* Ga6P2AsSb3 (space group P3m1): r2SCAN+D3(BJ) volume of the conventional unit cell 293.8 Å³, number of atoms in the cell 12
* ordered In$_{0.5}$Ga$_{0.5}$Sb (space group P3m1): MACE-MPA-0 (machine-learned potential) volume of the conventional unit cell 263.0 Å³, number of atoms in the cell 8
* In$_8$AlGaP$_6$Sb$_4$ (space group C2): PET-OMAD-S (machine-learned potential) volume of the conventional unit cell 1106 Å³, number of formula units Z 2
* SnPtSSe3 (space group Pm): MACE-MPA-0+D3(BJ) (machine-learned potential) volume of the conventional unit cell 134.5 Å³, number of formula units Z 1